CuMg2AlSe4 in I-42m | r2SCAN | mean atomic volume 23.9 Å³ per atom
Mn3Pd2Au3 in P-62m | r2SCAN | largest on-site spin moment (sphere-integrated) 4.16 μB
AgPdZr2F11 in C2/m, (11-1) face, PdF2 termination above F, from the bulk band edges | r2SCAN | VBM depth below vacuum 6.92 eV
U2CoS5 in C2/c, +1.5% biaxial strain in the (001) plane | HISS | maximum atom-resolved spin moment 1.853 μB
K3CuCl5 in Ibam | r2SCAN+rVV10 shifted to the HSE06 gap | calculated absorption threshold measured from the band-gap energy 0.06 eV | optical absorption edge at 10 μm⁻¹ (direct transitions only) 3.76 eV | direct optical absorption coefficient α at λ = 589 nm 0.00 per μm | theoretical maximum power conversion efficiency of a 0.5 μm thick solar cell from direct absorption 14.9 %
CaTiSi2O7 in C2 | r2SCAN (remark: signs depend on the cell's orientation) | nonlinear optical coefficient d14 -3.81 pm/V | nonlinear optical coefficient d22 -2.87 pm/V | nonlinear optical coefficient d23 2.24 pm/V | nonlinear optical coefficient d16 1.17 pm/V
Sr2CoRh3 in R-3m, double counting: fixed, bands: pbesol, kelvin: 600 | PBEsol+DMFT at 600 K with a fixed double counting | relative DMFT spectral weight of the magnetic ions at the poorer gap edge (taken as 0 for no gap or a gap set by a wide band) 0.00 %
Au5Sb in P-62m | HSE06 | calculated electronic band gap 0.00 eV
Mg2Pt4Si in P4/mmm, (111) face | r2SCAN | surface energy σ 1.60 J/m^2
PtCu2Zn in P4/mmm | r2SCAN | unscreened intraband plasma energy 6.47 eV | lowest principal unscreened plasma frequency 4.89 eV | quasi-static Q_LSPR (−ε1/ε2) at 633 nm 0.66 | solar absorptivity of the opaque material 32 % | VLT (10 nm film) 25 % | energy width ΔE of the hyperbolic window 0.00 eV
LaMnAl11 in C2/m | r2SCAN | mean formation energy of a set of vacancies 0.55 eV
4H SiC(10-10) on top of orthorhombic Cu2CdGeS4(110) | r2SCAN+rVV10 | separation work 1.71 J/m^2 | shortest nearest-neighbor distance across the interface 1.84 Å | interface dipole (ID) 0.09 eV